Computed values

C6H8Cl2N2O2Zn (space group Pc)
functional: r²SCAN+rVV10
44 component of the elastic stiffness tensor in Voigt notation: 3.3 GPa
55 component of the elastic stiffness tensor in Voigt notation: 16.6 GPa
66 component of the elastic stiffness tensor in Voigt notation: 6.7 GPa
15 component of the elastic stiffness tensor in Voigt notation: -6.4 GPa
25 component of the elastic stiffness tensor in Voigt notation: 0.9 GPa
35 component of the elastic stiffness tensor in Voigt notation: -8.9 GPa

C6H12CaO14P2 (space group P-1)
functional: r²SCAN+rVV10
45 component of the elastic stiffness tensor in Voigt notation: -4.5 GPa
46 component of the elastic stiffness tensor in Voigt notation: 0.5 GPa
56 component of the elastic stiffness tensor in Voigt notation: 2.2 GPa